Computed values

When VAgAsO6 [C2/c, #15] is calculated with DFT (r2SCAN), the Pugh's ratio B/G is 2.20, the speed of sound (longitudinal) is 5.68 km/s, the S-wave velocity V_S is 3.03 km/s, the average acoustic velocity is 3.38 km/s, the Debye temperature is 450 K and the theoretical minimum κ_L is 1.3 W m⁻¹ K⁻¹.